Ba₂Cu₂IrO₆(101̄1) slab (R3̄m), Cu termination above BaO₃ by DFT-r2SCAN → electron work function 4.08 eV
CoPt2Pd (P4/mmm), (110) surface, 5.7 Å film by DFT-HSE06 (remark: doubtful: the run may have ended in a false, metastable or unconverged electronic or spin state) → electron work function 4.95 eV
GdRuO₄(010) slab (Pc) by DFT-r2SCAN → electron work function 5.26 eV
BeAl₃(221) slab (Pm3̄m) by DFT-PBEsol → electron work function 4.10 eV
HfAsSe(011) slab (Immm) by DFT-r2SCAN → electron work function 5.02 eV
Bi₄Sb₃Te(100) slab (Pm), SbTe₀.₅ (out of SbTe) termination above Bi by r2SCAN+rVV10 → electron work function 4.61 eV
Heusler HoPd₂Sn(111) slab, Pd termination above Sn by DFT-r2SCAN → electron work function 4.42 eV
Y₅Al₃C₄(100) slab (P4/mbm), Y termination above YAl by DFT-r2SCAN → electron work function 3.94 eV
pyrochlore Nd₂Pt₂O₇(100) slab, a half-occupied layer of Nd₂Pt₂ termination above O by DFT-r2SCAN → electron work function 3.63 eV
Pd₅Au(100) slab (Cmmm), d_slab = 7.8 Å by r2SCAN+SOC → electron work function 5.18 eV
BaIr2Cu (R3m), (10-11) surface, ending in half a plane of Cu over Ba by DFT-r2SCAN → electron work function 2.78 eV
L12 YPt3 (Pm-3m), (111) surface, ending in YPt3 over YPt3 by DFT-r2SCAN → electron work function 4.34 eV
Ta₃S₅(212̄) slab (P1), TaS₅ termination above 5 Ta by DFT-r2SCAN → electron work function 4.20 eV
Fe₅Ga₂Si(001) slab (I4/mmm), Ga termination above 2 Fe by DFT-r2SCAN → electron work function 4.19 eV
WSTe, sheet, parallel-stacked bilayer, S on top of W by DFT (LDA) (remark: doubtful) → electron work function 3.16 eV
SrBi₃(111) slab (Pm3̄m), SrBi₃ termination above SrBi₃ by r2SCAN+rVV10 → electron work function 3.79 eV